Q: What does r²SCAN give for the Zr-Co-In-Sn compound Zr4Co2In3Sn2 (Pbam, No. 55)?
A: The shear elastic modulus is 51 GPa and the modulus of elasticity is 131 GPa.

Task: estimate the r²SCAN result for Zr3NiRhCuAl3 (P-6, No. 174).
Answer: shear elastic modulus 69.8 GPa, modulus of elasticity 180 GPa, Poisson ratio 0.29, theoretical density 6.47 g/cm^3, incompressibility K 145 GPa and universal anisotropy index A^U 1.2

Task: estimate the r²SCAN result for the Hf-Ta-Al compound Hf3TaAl8 (R3m, No. 160).
Answer: shear elastic modulus 103 GPa, modulus of elasticity 246 GPa, Poisson ratio 0.20, theoretical density 7.73 g/cm^3, incompressibility K 135 GPa and universal anisotropy index A^U 0.04

Q: What does r²SCAN give for PrCd3P3 (P63/mmc)?
A: The shear elastic modulus is 35.3 GPa, the modulus of elasticity is 90.2 GPa, the Poisson ratio is 0.28, the theoretical density is 5.61 g/cm^3, the incompressibility K is 66.9 GPa and the universal anisotropy index A^U is 0.36.

Q: What does r²SCAN give for the Y-Th compound Y2Th (R-3m, No. 166)?
A: The shear elastic modulus is 32 GPa and the modulus of elasticity is 78 GPa.

Q: What does r²SCAN give for zirconium beryllium boride (Zr13Be4B22) (P-6, No. 174)?
A: The shear elastic modulus is 218 GPa and the modulus of elasticity is 493 GPa.

Q: What does r²SCAN give for yttrium rhodium silicide (YRh6Si4) (P-6m2, No. 187)?
A: The shear elastic modulus is 98 GPa and the modulus of elasticity is 257 GPa.

Q: What does r²SCAN give for YCuSn (P63mc)?
A: The shear elastic modulus is 58 GPa and the modulus of elasticity is 141 GPa.

Q: What does r2SCAN+rVV10 give for Li2MgB4C4 (P21/m, No. 11)?
A: The shear elastic modulus is 90 GPa and the modulus of elasticity is 228 GPa.

Task: estimate the r2SCAN+rVV10 result for CuSbS3 (R-3, No. 148).
Answer: shear elastic modulus 22.6 GPa, modulus of elasticity 58.0 GPa, Poisson ratio 0.28, theoretical density 4.52 g/cm^3, incompressibility K 32.8 GPa and universal anisotropy index A^U 7.3

Q: What does r²SCAN give for barium scandium oxide (Ba2Sc2O5) (Pbam, No. 55)?
A: The shear elastic modulus is 53.6 GPa, the modulus of elasticity is 138 GPa, the Poisson ratio is 0.29, the theoretical density is 5.24 g/cm^3, the incompressibility K is 108 GPa and the universal anisotropy index A^U is 0.65.

Q: What does r²SCAN give for neodymium magnesium nickel hydride (NdMgNi4H7) (F-43m, No. 216)?
A: The shear elastic modulus is 34.1 GPa, the modulus of elasticity is 93.3 GPa, the Poisson ratio is 0.37, the theoretical density is 6.13 g/cm^3, the incompressibility K is 117 GPa and the universal anisotropy index A^U is 0.00.